DFT results

formula & symmetry & method & Drude plasma energy ħΩ_p [eV] & v$_F$,rms [×10⁵ m/s] & ρλ [×10⁻¹⁶ Ω m²] & ω$_p$,min [eV] & ω$_p$,max [eV] & product of bulk resistivity and mean free path (ρ$_{0λ}$) along the optimal axis [×10⁻¹⁶ Ω m²] \\
\hline
ScPdPt$_6$ & P4/mmm, tetragonal & r2SCAN meta-GGA & 5.15 & 3.89 & 7.96 & 4.39 & 5.49 & 7.28 \\
Y$_4$BiPTe$_2$ & P2/m, monoclinic & r2SCAN+rVV10 & 3.37 & 5.47 & 24.9 & 2.93 & 3.75 & 20.2 \\
SrZn$_2$AlGe & I4mm, tetragonal & r2SCAN meta-GGA & 4.60 & 8.50 & 20.9 & 3.13 & 5.19 & 17.2 \\
VMnRu & I4mm, tetragonal & r2SCAN meta-GGA & 3.17 & 2.24 & 13.1 & 2.30 & 3.52 & 10.4 \\